[r2SCAN+rVV10] CaCm2Te4 in P2/m: splitting between the top valence band and the next same-spin band = 0.00 eV
[DFT (r2SCAN)] Na4PrPu3S8 in R-3m: Pu local moment (4f moments not included) = 4.75 μ_B